First-principles data

compound & symmetry & method & remark & result \\
\hline
NiAg3 & I4/mmm & TM & - & volume of the conventional unit cell (Z = 2) 121.1 Å³ \\
RbO2H2F & P-42_1m & DFT-r2SCAN & - & unit cell volume (48 atoms) 632.2 Å³ \\
vanadium diboride (VB2) & R-3m & DFT-r2SCAN & - & cell volume V (hexagonal axes) 149.0 Å³; number of atoms in the cell 18 \\
ordered Ba0.75Ca0.25S & P4/mmm & DFT-r2SCAN & - & unit cell volume (8 atoms) 247.6 Å³; volume per atom 30.95 Å³ \\
NaLiNb2O6 & R3 & DFT-PBEsol & - & unit cell volume (hexagonal axes) 342.0 Å³; number of atoms in the cell 30 \\
Mg2K2SbP & Imma & DFT (LDA) & - & cell volume V 641.7 Å³; number of formula units Z 4 \\
cyclohexasulfur (sulfur) & - & B3LYP & it relaxed far from the starting structure & volume of the unit cell (hexagonal axes, 18 atoms) 1993 Å³; volume per atom 110.7 Å³ \\
K4Br3Cl & Pm-3m & DFT-PBEsol & - & unit cell volume 273.2 Å³; number of formula units Z 1; volume per atom 34.14 Å³ \\
Pt3TlRbSe4 & Cm & r2SCAN+rVV10 & - & volume of the conventional unit cell (Z = 2) 461.5 Å³ \\
C7H5NS5 & P-1 & r2SCAN+D4 & - & unit-cell volume (Z = 2) 497.2 Å³ \\
Ru2LaP2 & Fmmm & r2SCAN+SOC & - & cell volume V (Z = 4) 356.1 Å³ \\
hexagonal close-packed yttrium & - & PW91 & - & volume of the conventional unit cell (2 atoms) 64.99 Å³ \\
Hf4C2AsSe & P-6m2 & PET-MAD-S 1.6 (machine-learned potential) & - & unit cell volume (8 atoms) 126.0 Å³; volume per atom 15.75 Å³ \\
Ti2SO2 & C2 & SevenNet-l3i5 (machine-learned potential) & - & unit cell volume (Z = 4) 261.4 Å³ \\
SnGe3 & P-3m1 & DFT-PBEsol & - & cell volume V 205.4 Å³; number of formula units Z 2; volume per atom 25.67 Å³ \\
Os4Y5Si14 & P2_1/c & DFT-r2SCAN & - & unit cell volume (Z = 2) 807.8 Å³ \\
CsC4O2N2H3S & C2/m & DFT-r2SCAN & - & unit cell volume (52 atoms) 734.2 Å³ \\
CsAgBr2 & R-3m & PET-OMAD-S (machine-learned potential) & - & unit cell volume (hexagonal axes) 381.7 Å³; number of atoms in the cell 12; volume per atom 31.81 Å³ \\
In3CuTe5 & Cc & r2SCAN+rVV10 & - & unit cell volume 1197 Å³; number of formula units Z 4 \\
Pb2HfTiO6 & P4/mmm & MACE-MPA-0 (machine-learned potential) & - & volume of the conventional unit cell 135.1 Å³; number of formula units Z 1 \\
GaHf2NbO8 & I-4 & DFT-r2SCAN & - & cell volume 257.1 Å³; number of formula units Z 2 \\
dimolybdenum carbide (Mo2C) & Pnma & DFT-r2SCAN & - & unit cell volume (Z = 4) 149.3 Å³ \\
Na2Ba2O & Fd-3m & DFT-r2SCAN & - & unit-cell volume 1674 Å³; number of formula units Z 8 \\
Sn3Hf2Te10 & P-3m1 & rev-vdW-DF2 & - & volume of the conventional unit cell 469.3 Å³; number of formula units Z 1 \\
ZnFe2MnN & P4/mmm & PET-OMat-S (machine-learned potential) & - & volume of the conventional unit cell 54.29 Å³; number of formula units Z 1 \\
SnNiCo & P-62m & MACE-MPA-0 (machine-learned potential) & - & volume of the conventional unit cell (9 atoms) 128.2 Å³ \\
PbBeN2 & I-42d & DFT-r2SCAN & - & unit cell volume 190.7 Å³; number of formula units Z 4 \\
SnAgSb & F-43m & DFT-HSE06 & - & unit cell volume 316.2 Å³; number of formula units Z 4 \\
ordered Mg0.125Zn0.875TiN2 & P1 & r2SCANh & - & conventional cell volume (32 atoms) 382.7 Å³ \\
GaInF6 & Fm-3m & DFT-r2SCAN & - & volume of the conventional unit cell 493.8 Å³; number of formula units Z 4 \\
La3Zn3SiGe2 & R32 & DFT-PBEsol & - & volume of the unit cell (hexagonal axes) 599.2 Å³; number of atoms in the cell 27; volume per atom 22.19 Å³ \\
Al3IrW & I4mm & DFT-r2SCAN & - & unit cell volume (10 atoms) 143.5 Å³ \\